Computed values

At the DFT (r2SCAN) level, Sr2Zn3InSn4 (space group No. 115) shows an electronic density of states at the Fermi level N(E_F) of 0.16 per eV per atom. At the DFT (r2SCAN) level, Ba6SrZr(BO3)6 (space group No. 148) (T = 300 K) shows a κ_L along a of 1.4 W m⁻¹ K⁻¹, a lattice thermal conductivity along the b axis of 1.4 W m⁻¹ K⁻¹ and a lattice thermal conductivity along the c axis of 1.6 W m⁻¹ K⁻¹.